Computed values

r2SCAN+rVV10 predicts that the zinc selenide (110) [F$\bar{4}$3m]/magnesium germanide (111) [Fm$\bar{3}$m] interface has a separation work of 0.620 J m⁻², a closest atomic contact across the interface of 2.52 Å and an interface dipole potential of 1.61 eV.